Calculated properties

hexagonal MoMgB4 in P6/mmm, No. 191 was studied in DFT (r2SCAN), where its mean Bader charge (Mg) equals 1.67 e, its mean Bader charge (Mo) equals 1.09 e and its mean Bader charge (B) equals -0.69 e. Within hybrid DFT (HSE06), tetragonal Ni5GeAs in P4/mmm, No. 123 is found to have a density of states within about 0.2 eV of the Fermi level of 0.372 states/eV per atom. Within DFT (r2SCAN), orthorhombic SrSbS3 in Pnma, No. 62 (remark: metallic, and in good metals electrons carry most of the heat) is found to have a bulk over shear modulus of 1.95, a longitudinal sound speed of 4.76 km/s, a transverse sound speed of 2.63 km/s, a mean sound speed of 2.93 km/s, a Debye temperature of 305 K and a minimum lattice thermal conductivity of 0.68 W/(m K). GeSiC2 in P-6m2 (+0.5% uniaxial strain along [11-20]) was studied in r2SCAN+rVV10, where its volume equals 15.2 Å³/atom. Within SevenNet-0 (machine-learned potential), trigonal AlSiO3 in P-31m, No. 162 is found to have a formation energy of -2.64 eV/atom. Within r2SCAN+rVV10, monoclinic BaSiSe3 in P2_1/c, No. 14 is found to have a volume of 33.4 Å³/atom. rhombohedral ordered GeSe0.5S0.5 in R3m, No. 160 was studied in r2SCAN + spin-orbit coupling (remark: The undoped crystal's own electrons and holes change the coefficient by 10 μV/K or more up to 10¹⁹ per cm³ at 600 K and up to 10²⁰ at 900 K, and the second set's often at heavier doping and lower temperature too. Those values, of which some even have their sign reversed, hang on the gap, and on giving electrons and holes the same relaxation time. r2SCAN usually makes a gap too narrow. HSE06 gives these bands a gap of 0.64 eV), where its undoped Seebeck coefficient with scattering by density of states (600 K) equals 90 μV/K and its undoped Seebeck coefficient with scattering by density of states (900 K) equals 88 μV/K. rhombohedral BeRb2Cs2Sb2 in R-3m, No. 166 was studied in r2SCAN+rVV10, where its volume equals 46.4 Å³/atom. trigonal Ga2Cu2MgSc in P-3m1, No. 164 was studied in DFT (r2SCAN), where its formation energy equals -0.38 eV/atom. Within r2SCAN+rVV10, trigonal SnBi4Se7 in P-3m1, No. 164 is found to have an electrons per atom (filled shells, Bi 6s) of 2.0, a band centre from the valence band top (filled shells, Bi 6s) of -10.56 eV, an electrons per atom (filled shells, Bi 6p) of 2.3, an electrons per atom (filled shells, Sn 5s) of 1.9, a band centre from the valence band top (filled shells, Sn 5s) of -5.59 eV and an electrons per atom (filled shells, Sn 5p) of 1.7. Within r2SCANh, orthorhombic W3Tm2O12 in Pba2, No. 32 (remark: 4f moments left out) is found to have a magnetic moment of 0.00 μB/atom. Within DFT (r2SCAN), rhombohedral ZnNi4Ti3 in R-3m, No. 166 is found to have a plasma energy of 3.2 eV, a root mean square Fermi speed of 0.26 ×10⁶ m/s, a coupling weighted logarithmic mean phonon energy of 10 meV, a coupling weighted root mean square phonon energy of 14 meV, a lambda times mean square phonon energy of 170 meV² and a phonon energy below which half of lambda lies of 10 meV. Within HSE06 with r2SCAN's spin-orbit shift, the CaI2/MoSTe vdW heterojunction is found to have a computed lower sheet's gap of 1.49 eV and a computed upper sheet's gap of 4.65 eV. Cs2TlMoF6 in Fm-3m was studied in r2SCAN+U, where its shear modulus equals 13 GPa and its Young's modulus equals 36 GPa. tetragonal Cu4KSe3 in P4/mmm, No. 123 was studied in DFT (r2SCAN), where its superconducting temperature at other mu star (0.10) equals 0.00 K and its superconducting temperature at other mu star (0.16) equals 0.00 K. tetragonal RhSr2O4(101) in I4/mmm, No. 139 (outermost layer a half layer of Sr, subsurface O) was studied in DFT (r2SCAN), where its mean surface energy equals 1.26 J/m² and its mean tensile surface stress averaged over directions equals 1.0 N/m. stannite-type HgCu2SiTe4 was studied in DFT (r2SCAN) (remark: without LO-TO splitting), where its highest zone-center phonon equals 351 cm-1. InGaB2N4 in P3m1 was studied in hybrid DFT (HSE06), where its computed smallest direct gap equals 1.910 eV and its median energy of the optical transitions equals 9.790 eV. monoclinic SnRb4CsP3 in P2_1/c, No. 14 was studied in r2SCAN+rVV10, where its energy above competing phases equals 17 meV/atom. Within the study of a defect in DD-RSH-CAM (with r2SCAN's lattice and size correction), a vacant sulfur site in rhombohedral Pb3As2S8 in R-3c, No. 167 is found to have a defect's donor level by DD-RSH-CAM, below the conduction-band bottom of 1.82 eV and a distance of the S vacancy's deepest level from a band edge, by DD-RSH-CAM of 1.01 eV. Cd0.125Mg0.875Se0.875Te0.125/GaSb on GaSb(110) was studied in HSE06 + spin-orbit coupling (remark: this method failed a lab check: barrier for electrons), where its electron barrier from the first layer into the second equals -0.040 eV. orthorhombic In2Ca3O6 in Pbam, No. 55 was studied in DFT (r2SCAN), where its shear modulus equals 54 GPa and its Young's modulus equals 139 GPa. Within PET-MAD-S 1.6+D3(BJ) (machine-learned potential), orthorhombic SrRa2Se3 in Immm, No. 71 is found to have a volume of 36.3 Å³/atom. trigonal Hg4SiGe3Te4 in P3m1, No. 156 was studied in DFT (r2SCAN), where its lowest optical phonon at the zone centre (negative if imaginary) equals 35.84 cm⁻¹.